DFT results

At the r2SCAN with HSE06 band edges level, interstitial Ni in rhombohedral BaTiO3 (R3m) (remark: further charges may be stable) shows an emission FWHM at room temperature for hole capture in charge state +1 of 0.72 eV.

At the HSE06 level, the Nb_{Hf} defect in ordered Hf0.75Zr0.25O2 (I-42m) (2a (0, 0, 0)) shows an emission FWHM at room temperature for hole capture in charge state 0 of 0.70 eV.

At the r2SCAN with HSE06 band edges level, the P_{Si} defect in Cu3Ga3SiSe8 (P-4) shows an emission FWHM at room temperature for hole capture in charge state 0 of 0.35 eV.

At the r2SCAN with HSE06 band edges level, the As_{Al} defect in α-aluminium arsenate (remark: further charges may be stable) shows a PL FWHM (300 K, electron capture, initial charge +2) of 0.80 eV.

According to r2SCAN with HSE06 band edges, interstitial Sr in Sr6TiO8 (Fm-3m) (remark: further charges may be stable) has an emission FWHM at room temperature for hole capture in charge state +1 of 0.68 eV.

At the HSE06 level, the Mo_{V} defect in brannerite-type zinc metavanadate (C2/m) (remark: further charges may be stable) shows an emission FWHM at room temperature for hole capture in charge state 0 of 0.68 eV.

According to r2SCAN with HSE06 band edges, the Ce_{Si} defect in zinc-blende Ge0.5Si0.5 (F-43m) has an emission FWHM at room temperature for hole capture in charge state 0 of 0.29 eV.

According to r2SCAN+rVV10 with HSE06 band edges, Li on Mg's site in MgZnSe2 (Pmn21) (remark: further charges may be stable) has a PL FWHM (300 K, electron capture, initial charge 0) of 0.39 eV.

According to r2SCAN with HSE06 band edges, C on O's site in delafossite AgRhO2 (R-3m) (remark: further charges may be stable) has an emission FWHM at room temperature for hole capture in charge state -1 of 0.24 eV.

At the r2SCAN with HSE06 band edges level, the Se_{As} defect in icosahedral boron arsenide (B6As) (remark: further charges may be stable) shows an emission FWHM at room temperature for hole capture in charge state 0 of 0.34 eV.

At the r2SCAN with HSE06 band edges level, the Re_{Si} defect in zinc-blende silicon carbide shows a PL FWHM (300 K, electron capture, initial charge +2) of 0.42 eV.

At the r2SCAN with HSE06 band edges level, the N_{O} defect in calcium orthostannate (Pbam) (4g site at (0.23, 0.05, 0)) shows an emission FWHM at room temperature for hole capture in charge state -1 of 0.61 eV.

According to r2SCAN with HSE06 band edges, the C_{P} defect in Sr3Al2P4 (C2/c) (site (0.16, 0.08, 0.58), multiplicity 8, Wyckoff letter f) has a PL FWHM (300 K, electron capture, initial charge 0) of 0.39 eV.

At the r2SCAN with HSE06 band edges level, the N_{O} defect in alpha-La2W2O9 (atomic position 2i: 0.49, 0.15, 0.72) (remark: further charges may be stable) shows a PL FWHM (300 K, electron capture, initial charge 0) of 0.71 eV.

According to r2SCAN with HSE06 band edges, Si on B's site in BaZr(BO3)2 (R-3) has an emission FWHM at room temperature for hole capture in charge state 0 of 0.88 eV.

At the r2SCAN with HSE06 band edges level, the S_{F} defect in BaGa(BO3)F2 (P63/m) (remark: further charges may be stable) shows a PL FWHM (300 K, electron capture, initial charge 0) of 0.66 eV.